First-principles data

According to HSE, BaFeSi4O10 [P21212] has a largest absolute integrated magnetization in any Fe atomic sphere of 3.40 Bohr magnetons.
At the HSE level, Na2CdFeCl6 [P1] shows a largest absolute integrated magnetization in any Fe atomic sphere of 3.61 Bohr magnetons.